{"formula": "Si", "sg": "P6122, no. 178", "xc": "r2SCAN", "cell volume [Å³]": 131.2, "number of atoms in the cell": 6}